First-principles data

Within r²SCAN+SOC, Sc2CoNi (space group P4/mmm, No. 123) is found to have a spin magnetisation of 0.15 T.